Calculated properties

crystal	symmetry	theory	result
Zr-Co-Zn compound Zr3CoZn	P4mm	r2SCAN meta-GGA	crystallographic density D_x 7.07 g/cm3; energy relative to the most stable decomposition products 11 meV per atom; cohesive energy 4.90 eV atom⁻¹; N(E_F) 0.53 per eV per atom
C16H28N2NiO8	P-1	r2SCAN+rVV10	ΔH_f -0.36 eV atom⁻¹